Calculated properties

Task: estimate the GGA-PBE result for uranium borocarbide (Cmcm, orthorhombic).
Answer: net magnetic moment μ 0.00 Bohr magnetons per atom

Task: estimate the r²SCAN result for KCd4Tl (Cmmm, orthorhombic).
Answer: ρ 6.93 g/cm^3, energy relative to competing phases 57 meV/atom, crystal binding energy relative to isolated atoms 1.27 eV/atom and electronic density of states at the Fermi level N(EF) 0.42 per eV per atom

In the lab, ZnSe (F-43m) shows a band gap of 2.8 eV (cubic).
Task: estimate the WC result for zinc selenide.
Answer: calculated electronic band gap 1.19 eV

Q: What does r2SCAN+rVV10 give for Na2HgSnS4 (I-4, tetragonal)?
A: The ρ is 3.92 g/cm^3, the energy relative to competing phases is 63 meV/atom and the crystal binding energy relative to isolated atoms is 3.13 eV/atom.

Task: estimate the HSE06, of the electrons alone, at long wavelengths result for NaBeH3 (Immm, orthorhombic).
Answer: birefringence 0.081 and refr. index 1.606

Q: What does GGA-PBE give for FeCo9 (P-6m2, hexagonal) (+4.5% uniaxial strain along [1-100], other dimensions held)?
A: The calculated electronic band gap is 0.00 eV.

Task: estimate the r2SCAN+D3(BJ) result for a sheet of 3R-MoSSe (R3m) (1 layer).
Answer: cleavage energy 0.46 J m⁻²

Task: estimate the GGA-PBEsol result for Sn2HfTiO6 (Amm2).
Answer: formation enthalpy -2.50 eV/atom

Task: estimate the r²SCAN result for AuRh(CN)2 (Cmmm) (remark: the magnetic order is undecided).
Answer: highest magnetic moment on any atom 0.27 Bohr magnetons, saturation magnetization 0.00 T, abs((N_↑ − N_↓)/(N_↑ + N_↓)) at EF 0.0 % and E(lowest non-FM order) − E(FM) -1 meV per magnetic atom

Q: What does MACE-MPA-0+D3(BJ) (machine-learned potential) give for CsO3Br (R3m, rhombohedral)?
A: The volume is 20.9 Å³/atom.

Task: estimate the HSE result for LiCo2O4 (P2/m, monoclinic).
Answer: net magnetic moment μ 0.00 Bohr magnetons per atom

Q: What does PBE linear response, mean field give for Ba2ReTcO6 (Fm-3m) (transition: Curie)?
A: The TC^MFA (linear response) is 1110 K.

Measurements on CsBr (Pm-3m) at ambient pressure find a band gap of 7.18 eV.
Q: What does GW (G0W0@PBE) give for CsCl-type CsBr (Pm-3m) (at 2 GPa)?
A: The calculated electronic band gap is 6.73 eV.

Task: estimate the GGA-PBEsol result for InAl2N3 (I-4m2) (-4.5% biaxial strain in the (001) plane) (remark: without LO-TO splitting).
Answer: highest Γ-point phonon frequency 782 1/cm

Q: What does GGA-PBE give for alpha-gallium oxide?
A: The net magnetic moment μ is 0.00 Bohr magnetons per atom.

Task: estimate the GGA-PBEsol result for HfTiCCl2 (P21/m, monoclinic) (wavelength: 633, thickness: 10).
Answer: lowest plasma energy Ep over electric-field directions 0.12 eV, 633 nm reflectivity 32 %, plasmonic FOM (−Re ε/Im ε) at 633 nm 0.00, color coordinate L* 56, CIE a* 4 and b* 2